{"compound": "Cs6KBi3F20", "space_group": "Fmm2, no. 42", "method": "r2SCAN+rVV10", "cell volume [Å³]": 2653, "number of formula units Z": 4}
{"compound": "Nb4ZnSnC2", "space_group": "P-6m2, no. 187", "method": "N12", "cell volume [Å³]": 118.3, "number of formula units Z": 1}